Calculated properties

CrSBr (Pmmn) / r2SCAN with spin-orbit coupling in second variation / orbital moment m_L of the most magnetic atom calculated with r²SCAN: -0.011 μB